Task: estimate the DFT-r2SCAN result for MoGe2 in Pnma.
Answer: Debye temperature from elastic wave velocities 503.8 K

Task: estimate the MVS result for C2H2N2S2 in Pbca (at 1.5 GPa).
Answer: calculated E_gap 3.12 eV

Q: What does r2SCAN+rVV10 give for monoclinic As1 Be2 P3 Si2 in No. 5?
A: The magnetic moment per atom is 0.00 μB per atom.

Q: What does DFT-r2SCAN give for tetragonal In1 Mn1 Sc2 in No. 123?
A: The magnetic moment per atom is 0.76 μB per atom.

Q: What does r2SCAN+SOC give for Sr2SnBiP in P21/m (remark: The undoped crystal's own electrons and holes change the coefficient by 10 μV/K or more up to 10¹⁹ per cm³ at 600 K and up to 10²⁰ at 900 K, and the second set's often at heavier doping and lower temperature too. Those values, of which some even have their sign reversed, hang on the gap, and on giving electrons and holes the same relaxation time. r2SCAN usually makes a gap too narrow. HSE06 gives these bands a gap of 0.40 eV)?
A: The intrinsic electrical conductivity in the most conductive direction divided by the relaxation time at 300 K is 0.0081 ×10¹⁸ per Ω m s, the intrinsic electrical conductivity in the most conductive direction divided by the relaxation time at 600 K is 0.45 ×10¹⁸ per Ω m s, the intrinsic electrical conductivity in the most conductive direction divided by the relaxation time at 900 K is 2.1 ×10¹⁸ per Ω m s, the relaxation-time-normalized conductivity at 300 K (undoped, second-highest principal value) is 0.0029 ×10¹⁸ per Ω m s, the relaxation-time-normalized conductivity at 600 K (undoped, second-highest principal value) is 0.16 ×10¹⁸ per Ω m s and the relaxation-time-normalized conductivity at 900 K (undoped, second-highest principal value) is 0.77 ×10¹⁸ per Ω m s.

Task: estimate the HSE06+SOC result for the interface of MgSe with MgSe0.6875Te0.3125 (substrate: MgSe0.875Te0.125(001)).
Answer: conduction band lineup (second layer measured from the first layer) 0.0879 eV, valence band lineup (first layer measured from the second layer) -0.759 eV, calculated bandgap of the first layer 3.47 eV and calculated bandgap of the second layer 2.79 eV

Q: What does MACE-MPA-0 (machine-learned potential) give for Sc2Zn3Ge in R-3m (remark: without LO-TO splitting)?
A: The ω_max(Γ) is 253 cm-1.

Task: estimate the PBEsol+DMFT result for N substituting for O (site 2 of 6) in MoW2O8 in Amm2 (6.25% N).
Answer: largest long-lived d-shell local moment in the paramagnetic state 0.179 Bohr magnetons and largest equal-time local magnetic moment of any d shell 1.600 Bohr magnetons

Q: What does r2SCAN+U give for trigonal Co1 F6 Mg1 Sr1 in No. 163 (remark: without LO-TO splitting)?
A: The ω_max(Γ) is 522 cm-1.

Q: What does r2SCAN+U give for rhombohedral MnSnO3 (manganese metastannate) in No. 167?
A: The ΔHf is -1.93 eV/atom.

Task: estimate the DFT-r2SCAN result for Ag6ZnGa in P-1.
Answer: Ag-4d N(EF) per eV per Ag atom 0.052, Zn-3d N(EF) per eV per Zn atom 0.006, Ga-4s N(EF) per eV per Ga atom 0.10 and Ga-4p N(EF) per eV per Ga atom 0.65

Task: estimate the r2SCAN+rVV10 with HSE06 band edges result for Fd-3m Lu2Ti2O7(110)/Pmc21 ScAlN2(110) [wurtzite (10-10)].
Answer: valence band lineup (film measured from the substrate) -2.06 eV and conduction band lineup (film measured from the substrate) -1.99 eV

Q: What does DFT-r2SCAN give for SrAuAs in P-6m2 (at 2 GPa)?
A: The electronic density of states near the Fermi level (within about 0.2 eV) is 0.052 states/eV per atom.

Q: What does DFT-r2SCAN give for Zn2SnGeBi4 in I-4?
A: The ΔHf is 0.09 eV/atom.

Task: estimate the DFT-r2SCAN result for monoclinic Al3 Ge1 Mn2 in No. 5 (NSP calculation).
Answer: ΔHf -0.03 eV/atom

Q: What does r2SCAN and r2SCAN+rVV10 give for tetragonal As1 O1 Sb1 Sr4 in No. 107 (remark: signs depend on the cell's orientation)?
A: The r13^el is 0.41 pm/V, the r33^el is -0.56 pm/V and the r51^el is 0.43 pm/V.

Q: What does r2SCAN+SOC give for tetragonal Cr1 Rh5 Zn4 in No. 123?
A: The magneto-crystalline anisotropy energy density K_MCA is 0.34 MJ/m³ and the magneto-crystalline anisotropy energy E_MCA is 0.29 meV per magnetic atom.

Task: estimate the optB88-vdW result for AuCuSb in F-43m.
Answer: average volume per atom 21.7 Å³ per atom

Q: What does DFT-r2SCAN give for a-Hf0.31Al0.3Si0.21Y0.18O1.76 (remark: a learned potential made the glass)?
A: The εs is 12.1.

Task: estimate the DFT-r2SCAN result for β-VTeO4.
Answer: density 4.98 g/cc, formation energy with respect to competing phases 7 meV per atom and crystal binding energy relative to isolated atoms 4.90 eV/atom

Q: What does r2SCAN+rVV10 give for triclinic C20H14CdN16S2 in No. 2?
A: The effective mass of electrons at an angle of 20° to [10−1] is 2.4 m_e, the effective mass of electrons (22° from the normal to the a–c plane) is 4.2 m_e and the effective mass of electrons at an angle of 21° to [111] is 6.7 m_e.

Task: estimate the DFT-r2SCAN result for MnAu7 in I4/mmm.
Answer: K0 147 GPa

Task: estimate the DFT-HSE06 result for the random-alloy phase of Mg0.5Zn0.5V2O6 in No. 12.
Answer: calculated E_gap 3.97 eV

Task: estimate the r2SCAN+rVV10 result for CsCl-type barium selenide.
Answer: electron DOS mass mde 0.83 m_e, conduction band effective density of states Nc at 300 K 1.9e+19 per cm³, energy separation to the next conduction band 0.00 eV, effective mass of a hole (m*h) 0.43 m_e, valence band DOS mass 1.2 m_e and NV (300 K) 3.4e+19 per cm³

Q: What does r2SCAN+U give for monoclinic Cr1 O12 P3 V2 in No. 15?
A: The magnetic moment per atom is 0.00 μB per atom.

Q: What does r2SCAN and r2SCAN+rVV10 give for tetragonal Ag2 Be1 Si1 Te4 in No. 82 (remark: signs depend on the cell's orientation)?
A: The r41^el is -4.35 pm/V, the r63^el is -4.26 pm/V, the r13^el is -1.29 pm/V and the r51^el is -1.32 pm/V.

Task: estimate the DFT-r2SCAN result for tetragonal Gd1 Ru2 Si2 in No. 139.
Answer: ε2^inter(3 eV) 11 and ε2^inter(5 eV) 9.4

Task: estimate the DFT-r2SCAN result for rhombohedral In1 Mg3 Rh4 in No. 166.
Answer: Rh-4d N(EF) per eV per Rh atom 0.54, In-5s N(EF) per eV per In atom 0.063 and In-5p N(EF) per eV per In atom 0.36

Q: What does r2SCAN with HSE06's shift give for a-Si0.29Te0.71O2 (remark: a learned potential made the glass)?
A: The calculated Tauc gap energy ET is 3.704 eV and the refractive index n at λ = 633 nm is 2.006.

Q: What does DFT-HSE06 give for the (101) surface of Ba2ZnS3 in Pnma (ending in half a plane of Zn over 2 S, from the bulk band edges)?
A: The surface IP is 5.76 eV.

Task: estimate the DFT-r2SCAN result for tetragonal Cu1 Mg8 in No. 139.
Answer: ε2^inter(3 eV) 3.0 and ε2^inter(5 eV) 0.80

Task: estimate the DFT-r2SCAN result for K3Y2AcO6 in C2/m.
Answer: E_hull 31 meV per atom, crystal binding energy relative to isolated atoms 5.52 eV/atom, density 4.92 g/cc and ΔEf with SOC -2.905 eV/atom